First-principles data

Formula  Symmetry  Functional  Remark  Result
YMn2Ga2  I4/mmm  SCAN+rVV10  not the ground state; doubtful  volume of the conventional unit cell 182.0 Å³; number of atoms in the cell 10; volume per atom 18.20 Å³
MgAu2Bi  P4/mmm  r²SCAN  -  volume of the conventional unit cell 83.42 Å³; number of atoms in the cell 4
NbTaAl10  P312  PBEsol  -  volume of the conventional unit cell 192.0 Å³; number of formula units Z 1; volume per atom 16.00 Å³
Mg3Ir2ZnSi2  P3m1  HISS+SOC  -  volume of the conventional unit cell 126.7 Å³; number of atoms in the cell 8
Lu2Ni2Pb  Cmmm  r²SCAN  -  volume of the conventional unit cell (Z = 2) 195.7 Å³
CsMgAs  P4/nmm  r²SCAN+rVV10  -  volume of the conventional unit cell 181.2 Å³; number of atoms in the cell 6
Ti2TaN2  C2/m  r²SCAN  -  volume of the conventional unit cell (Z = 24) 1378 Å³
hydrophilite (CaCl2)  -  PBEsol  -  volume of the conventional unit cell (6 atoms) 163.1 Å³